Computed values

LiSrAs [P4/nmm] | HISS+SOC | cell volume (6 atoms): 139.3 Å³
ZrGeO4 [I41/a] | PET-OMat-S (machine-learned potential) | unit cell volume: 258.1 Å³ | number of atoms in the cell: 24 | volume per atom: 10.75 Å³
BaCaPd2O6 [Amm2] | mBEEF | cell volume: 250.8 Å³ | number of formula units Z: 2
sphalerite (zinc sulfide) | GGA-PBEsol | volume of the unit cell: 153.8 Å³ | number of formula units Z: 4
AgCuNiSn [F-43m] | GGA-PBEsol | unit cell volume (Z = 4): 234.0 Å³ | volume per atom: 14.62 Å³
ZnAl<sub>2</sub>SnN<sub>4</sub> [Pm] | r²SCAN | cell volume: 95.33 Å³ | number of formula units Z: 1 | volume per atom: 11.92 Å³
Na<sub>2</sub>InGaS<sub>4</sub> [I-42m] | LDA | volume of the unit cell: 378.0 Å³ | number of formula units Z: 2
AgNiAl2 [Pmma] | GGA-PBEsol | unit-cell volume: 112.5 Å³ | number of atoms in the cell: 8
ScMnGe [Pnma] | r²SCAN | unit cell volume (12 atoms): 208.9 Å³
HfOS [P213] | LDA | cell volume: 172.9 Å³ | number of formula units Z: 4
In<sub>3</sub>Al<sub>2</sub>P<sub>3</sub>Sb<sub>2</sub> [R3m] | GGA-PBEsol | unit cell volume (hexagonal axes): 802.9 Å³ | number of formula units Z: 3 | volume per atom: 26.76 Å³
Pb<sub>2</sub>ZnSSe<sub>2</sub> [Imm2] | GGA-PBEsol | cell volume V: 287.9 Å³ | number of atoms in the cell: 12
Rh<sub>6</sub>Ni<sub>5</sub> [P-1] | r²SCAN (remark: doubtful) | unit cell volume: 138.0 Å³ | number of formula units Z: 1
CeInOSe<sub>2</sub> [P4/nmm] | MACE-MPA-0 (machine-learned potential) | unit-cell volume: 223.6 Å³ | number of atoms in the cell: 10 | volume per atom: 22.36 Å³
KPbAs [P63mc] | GGA-PBE | cell volume (6 atoms): 208.0 Å³
CuMoS<sub>2</sub> [P2/c] | r2SCAN+rVV10 | volume of the unit cell (Z = 2): 124.6 Å³
rock-salt mercury telluride | OFR2 | unit cell volume: 219.2 Å³ | number of formula units Z: 4
MoO<sub>3</sub> (molybdenum trioxide) [C222<sub>1</sub>] | r2SCAN+D4 | volume of the unit cell (Z = 4): 264.2 Å³
ZnAlGaSe4 [I-4] | GGA-PBE | unit cell volume: 349.4 Å³ | number of atoms in the cell: 14
MnScTiO5 [Cmc21] | r2SCAN+U | unit cell volume (Z = 4): 383.4 Å³
ordered Ge<sub>0.75</sub>Sn<sub>0.125</sub>Si<sub>0.125</sub> [Pm] | GFN1-xTB (tight binding) | cell volume: 198.7 Å³ | number of atoms in the cell: 8
NaPN<sub>2</sub> [Fd-3m] | GGA-PBEsol | volume of the conventional unit cell: 404.0 Å³ | number of atoms in the cell: 32
Bi<sub>2</sub>MnFeO<sub>6</sub> [P4/mmm] | SevenNet-0 (machine-learned potential) | cell volume (Z = 1): 122.2 Å³
Ti<sub>3</sub>PN [Cmcm] | r²SCAN | volume of the unit cell (20 atoms): 251.6 Å³